First-principles data

[rVV10] Hf1 Te1 (space group P4/nmm), free-standing 2D crystal, 1L: D(E) averaged from about 0.2 eV below to about 0.2 eV above EF = 0.885 states/eV per atom
[AM05] Cu4 Pd1 (space group I4/m): D(E) averaged from about 0.2 eV below to about 0.2 eV above EF = 0.322 states/eV per atom
[r2SCAN] AgCu2Al3 (space group P-3m1): D(E) averaged from about 0.2 eV below to about 0.2 eV above EF = 0.314 states/eV per atom
[GAM] Co1 Fe4 Mn1 (space group P3m1): D(E) averaged from about 0.2 eV below to about 0.2 eV above EF = 1.402 states/eV per atom
[HSE06] Ca2PdAu (space group Fm-3m), +0.5% biaxial strain in the (110) plane: D(E) averaged from about 0.2 eV below to about 0.2 eV above EF = 0.337 states/eV per atom, mean carrier speed at the Fermi energy = 8.570 10⁵ m/s, E_strained − E_unstrained = 0.247 meV atom⁻¹, direction-averaged in-plane stress σip (positive for tension) = 0.385 GPa
[PBEsol] Fe1 Ir2 V1 (space group Pmmm): D(E) averaged from about 0.2 eV below to about 0.2 eV above EF = 1.050 states/eV per atom, mean carrier speed at the Fermi energy = 3.421 10⁵ m/s, degree of spin polarisation around EF = -0.24 %, arithmetic mean of the Voigt and Reuss shear moduli = 144.1 GPa, Hill-averaged Young's modulus = 366.8 GPa, max. atomic spin moment ms = 2.195 μB
[BLYP] Ir2 Si4 Zr3 (space group C2/m): D(E) averaged from about 0.2 eV below to about 0.2 eV above EF = 0.450 states/eV per atom
[PBEsol+SOC] Co1 Fe2 Mn2 Pd1 (space group P2/m): D(E) averaged from about 0.2 eV below to about 0.2 eV above EF = 1.126 states/eV per atom, max. atomic spin moment ms = 3.199 μB, largest magnitude of the atomic orbital moment μL = 0.086 μB
[AM05] Co1 Ga3 Ni2 (space group P4/mmm), P = 2 GPa: D(E) averaged from about 0.2 eV below to about 0.2 eV above EF = 0.550 states/eV per atom
[PBEsol] Au4Al3 (space group I4/mmm), +5.4% shear strain between [110] and [001]: D(E) averaged from about 0.2 eV below to about 0.2 eV above EF = 0.155 states/eV per atom, E_strained − E_unstrained = 7.507 meV atom⁻¹, shear stress τ = 2.935 GPa
[rVV10+SOC] Ce2 Ge1 Ir1 (space group P21/m): D(E) averaged from about 0.2 eV below to about 0.2 eV above EF = 2.319 states/eV per atom, max. atomic spin moment ms = 0.349 μB, largest magnitude of the atomic orbital moment μL = 0.163 μB
[MVS] Ag1 Ca6 Pt5, slab model of the (010) surface, approximately 7 Å thick, {110} in cubic notation (remark: doubtful): D(E) averaged from about 0.2 eV below to about 0.2 eV above EF = 0.273 states/eV per atom
[rSCAN] Ag3 Pt1 (space group Pm-3m), under uniaxial strain of +2% in the [001] direction: D(E) averaged from about 0.2 eV below to about 0.2 eV above EF = 0.289 states/eV per atom, mean carrier speed at the Fermi energy = 9.874 10⁵ m/s, E_strained − E_unstrained = 1.507 meV atom⁻¹, tension-positive uniaxial stress = 1.519 GPa
[BEEF-vdW] SnGe2 (space group P-3m1): D(E) averaged from about 0.2 eV below to about 0.2 eV above EF = 0.075 states/eV per atom
[LDA] B1 C1 Ru4 Sc2 Si2 (space group Amm2): D(E) averaged from about 0.2 eV below to about 0.2 eV above EF = 0.354 states/eV per atom
[r²SCAN-L] Hf2MoIn (space group P4/mmm): D(E) averaged from about 0.2 eV below to about 0.2 eV above EF = 0.541 states/eV per atom, mean carrier speed at the Fermi energy = 4.203 10⁵ m/s